First-principles data

Q: What does r²SCAN + SOC give for Cu2ZnSiSeS3 [Cm]?
A: The Seebeck coefficient S of the undoped material in its most conductive direction at 900 K is -486 μV/K, the undoped Seebeck coefficient along the second-best conducting direction at 900 K is -610 μV/K and the intrinsic S at T = 900 K along the principal axis with the smallest σ is -569 μV/K.

Task: estimate the HSE06 + SOC result for PdTa2Se2S4 [C2/m].
Answer: Seebeck coefficient S of the undoped material in its most conductive direction at 300 K -20 μV/K, Seebeck coefficient S of the undoped material in its most conductive direction at 600 K -11 μV/K, undoped Seebeck coefficient along the second-best conducting direction at 300 K -22 μV/K, undoped Seebeck coefficient along the second-best conducting direction at 600 K -18 μV/K and undoped Seebeck coefficient along the second-best conducting direction at 900 K -23 μV/K